{"formula": "K2Tl2CdF6", "sg": "C2/m, monoclinic", "xc": "r²SCAN", "mean Bader basin volume (K) [Å³]": 19.1, "mean Bader basin volume (Tl) [Å³]": 29.9, "mean Bader basin volume (Cd) [Å³]": 14.5, "mean Bader basin volume (F) [Å³]": 16.4}
{"formula": "MnFe2(PO4)3", "sg": "Pm, monoclinic", "xc": "r2SCAN+U", "electron density of states mass [m_e]": 3.7, "effective density of conduction states at 300 K [per cm³]": 1.8e+20, "distance to the next conduction band of its spin [eV]": 0.02, "hole mass [m_e]": 1.7, "hole density of states mass [m_e]": 2.5, "effective density of valence states at 300 K [per cm³]": 9.9e+19}